Computed values

MnPt3O8 in R-3m / r2SCAN+rVV10 / average on-site force constant of Mn: 381 N/m / average on-site force constant of Pt: 695 N/m / average on-site force constant of O: 265 N/m
Ca2Cu4ZnGa3 in P-4m2 / r²SCAN / absolute value of the nuclear quadrupole coupling constant of zinc: 6.31 MHz / highest Zn NQR frequency: 1.89 MHz
BaSm2PdO5 in P4/mbm / r²SCAN / n(Ba 5p) per atom summed over filled states: 5.9 / mean energy of the filled barium 5p states measured from the valence band edge: -11.53 eV / n(Sm 5d) per atom summed over filled states: 1.3 / mean energy of the filled samarium 5d states measured from the valence band edge: -2.91 eV / n(Pd 4d) per atom summed over filled states: 8.5 / mean energy of the filled palladium 4d states measured from the valence band edge: -2.31 eV
KFe3(HAsO4)2(AsO4)2 in C2/c / HSE06 / maximum absolute local magnetic moment on Fe (atomic-sphere integration): 4.05 μ_B / maximum absolute local magnetic moment on O (atomic-sphere integration): 0.13 μ_B
F-43m LiZnP(110) on Fm-3m SrF2(110) / r2SCAN+rVV10 / ideal work of separation: 1.02 J/m^2 / shortest nearest-neighbour distance across the interface: 1.90 Å / interface dipole potential: 2.42 eV
CaB2SnO6 in R-3c / HISS+SOC / lowest optical phonon frequency at Γ (imaginary shown as negative): 63.54 1/cm
Y6MoO12 in R-3, hydrogen interstitial (H_i), in the growth that favours it most / r2SCAN with HSE06 band edges (remark: further charges may be stable) / defect formation energy at mid-gap: -0.18 eV
NiZr2Te4 in Cm / r2SCAN+rVV10 / resistivity × MFP, worst axis: 147 ×10⁻¹⁶ Ω m²
LiLuOSe in P4/nmm / r²SCAN / electric field gradient V_zz at Li: -0.066 ×10²¹ V/m² / asymmetry parameter of the electric field gradient at Li: 0.00 / absolute value of the nuclear quadrupole coupling constant of lithium: 0.064 MHz / highest Li NQR frequency: 0.032 MHz / electric field gradient V_zz at Lu: 21.3 ×10²¹ V/m² / asymmetry parameter of the electric field gradient at Lu: 0.00
calcium chromate (CaCrO4) in I41/amd, lanthanum atom occupying a calcium lattice site (La_Ca) / r2SCAN with HSE06 band edges (remark: further charges may be stable; Its formation energy is below zero at every Fermi level, so either the crystal takes up this defect in bulk, or a competing phase that would limit it isn't listed) / PL band width W(300 K) for hole capture by the 0 state: 0.62 eV
Gd(NO3)3 in P21/c / r2SCAN+rVV10 / stiffness coefficient c44: 6.8 GPa / stiffness coefficient c55: 10.9 GPa / stiffness coefficient c66: 13.8 GPa / stiffness coefficient c15: -4.0 GPa / stiffness coefficient c25: -3.9 GPa / stiffness coefficient c35: -5.3 GPa
HgZn4As3 in R-3m / PET-OMAD-S (machine-learned potential) / Hill shear modulus: 16.48 GPa / Hill-averaged Young's modulus: 44.99 GPa / elastic stiffness coefficient c11: 88.60 GPa / elastic stiffness coefficient c12: 52.72 GPa / elastic stiffness coefficient c13: 37.49 GPa / elastic stiffness coefficient c33: 73.02 GPa
CoSnSe3 in P21/m / r2SCAN+rVV10 / N_3d(E_F) of Co in states/(eV·Co atom): 0.44 / N_5s(E_F) of Sn in states/(eV·Sn atom): 0.21 / N_5p(E_F) of Sn in states/(eV·Sn atom): 0.18 / N_4p(E_F) of Se in states/(eV·Se atom): 0.22
SnSbBS4 in P21 / r2SCAN+rVV10 and r2SCAN (remark: signs depend on the cell's orientation) / piezo constant e34: -0.02 C/m2 / piezo constant e36: 0.00 C/m2
MgScO(BO3) in Pnma / r²SCAN / root-mean-square displacement of boron atoms along a at 298 K: 0.069 Å / b-axis RMS displacement of B at 298 K: 0.074 Å / root mean square atomic displacement (B, ∥ c, 298 K): 0.065 Å / root-mean-square displacement of oxygen atoms along a at 298 K: 0.073 Å / b-axis RMS displacement of O at 298 K: 0.087 Å / root mean square atomic displacement (O, ∥ c, 298 K): 0.077 Å
Co8NiPd in Pmmm, 1 + 1 superlattice / r²SCAN / mean density of states in a window of roughly ±0.4 eV centred on E_F: 0.863 states/eV per atom / spin polarization near E_F: -69.25 % / highest spin moment of any atom: 1.947 μ_B